TASK run on CsSrCO3F (#187), biaxial ε_∥ = -2%, (11-20) plane finished: electron effective mass = 1.39 mₑ